DFT results

At the DFT (r2SCAN) level, Mn$_{4}$Fe$_{3}$Al (#166) shows a unit cell volume (hexagonal axes, Z = 3) of 305.0 Å³.
According to DFT (PBE), Mg2C2O3Se3 (C2) has a unit cell volume of 411.3 Å³, a number of atoms in the cell of 20 and a volume per atom of 20.57 Å³.
According to PET-MAD-S 1.6 (machine-learned potential), AgCuCl$_{2}$ (#156) has a unit-cell volume (Z = 1) of 88.81 Å³.
At the GFN1-xTB (tight binding) level, elemental tin (#141) shows a volume of the conventional unit cell (4 atoms) of 137.8 Å³ and a volume per atom of 34.44 Å³.
According to DFT (PBE), GaAl$_{2}$BN$_{4}$ (#82) has a conventional cell volume (16 atoms) of 153.1 Å³.
At the DFT (r2SCAN) level, LaCuAl$_{6}$ (#123) shows a volume of the conventional unit cell (Z = 1) of 153.5 Å³ and a volume per atom of 19.19 Å³.
According to r2SCAN+rVV10, InSnCrCl$_{6}$ (#143) has a conventional cell volume of 221.9 Å³ and a number of atoms in the cell of 9.
According to DFT (r2SCAN), LuInGa$_{2}$N$_{4}$ (#156) has a volume of the conventional unit cell of 109.7 Å³ and a number of atoms in the cell of 8.
At the DFT (PBEsol) level, NbOsCo$_{3}$Cu$_{3}$ (#115) shows a unit cell volume of 96.02 Å³, a number of formula units Z of 1 and a volume per atom of 12.00 Å³.
According to DFT (r2SCAN), Rb2CuNiCl6 (P-3m1) has a cell volume V (10 atoms) of 247.7 Å³.
According to PET-MAD-S 1.6 (machine-learned potential), In$_{3}$P$_{2}$As (#21) has a unit-cell volume of 638.3 Å³ and a number of atoms in the cell of 24.
According to PET-OMAD-S (machine-learned potential), beta-cristobalite SiO2 (I-42d) has a volume of the unit cell (Z = 4) of 182.9 Å³.
According to DFT (PBEsol), Na$_{2}$AgBiS$_{4}$ (#82) has a volume of the unit cell (Z = 2) of 431.3 Å³.
At the BEEF-vdW level, MgZrZn (#129) shows a cell volume (6 atoms) of 119.9 Å³.
According to DFT (r2SCAN), Ti$_{2}$CuH$_{2}$ (#139) has a conventional cell volume (Z = 2) of 99.80 Å³ and a volume per atom of 9.980 Å³.
According to DFT (r2SCAN), yttrium metaborate (#72) has a cell volume (40 atoms) of 391.7 Å³ and a volume per atom of 9.793 Å³.
According to r2SCAN+D4, BiHg3Br3 (P31m) has a conventional cell volume of 223.8 Å³ and a number of atoms in the cell of 7.
According to DFT (r2SCAN), Cd$_{4}$S$_{3}$Se (#31) has a cell volume of 420.7 Å³, a number of formula units Z of 2 and a volume per atom of 26.29 Å³.
At the r2SCAN+rVV10 level, ScMoSbO$_{6}$ (#61) shows a unit-cell volume of 935.3 Å³ and a number of atoms in the cell of 72.
According to DFT (PBEsol), FeMn$_{3}$PtNi$_{3}$ (#115) has a unit cell volume of 95.52 Å³ and a number of atoms in the cell of 8.
According to DFT-LDA, WMo$_{3}$S$_{8}$ (#187) has a volume of the unit cell of 202.9 Å³ and a number of formula units Z of 1.
According to DFT (r2SCAN), BaMn2P2 (I4/mmm) has a cell volume V (10 atoms) of 212.9 Å³.
According to r2SCAN+rVV10, LaNbSe$_{4}$ (#3) has a unit-cell volume of 579.4 Å³ and a number of formula units Z of 4.
According to DFT (PBEsol), NbIr (P4/mmm) has a unit-cell volume (Z = 1) of 31.14 Å³.